Computed values

Formula  Theory  Remark  Undoped Seebeck coefficient at 300 K [μV/K]  Undoped Seebeck coefficient at 600 K [μV/K]  Undoped Seebeck coefficient at 900 K [μV/K]
NaCl-type DyP  r²SCAN with spin–orbit coupling  The undoped crystal's own electrons and holes change the coefficient by 10 μV/K or more up to 10²⁰ per cm³ at 300 K, up to 10²¹ at 600 K and up to 10²¹ at 900 K, and the second set's often at heavier doping and lower temperature too. Those values, of which some even have their sign reversed, hang on the overlap, and on giving electrons and holes the same relaxation time. r2SCAN can close a real gap. In the DFT code and without spin-orbit coupling, HSE06 gives these bands no gap  -4  -9  -12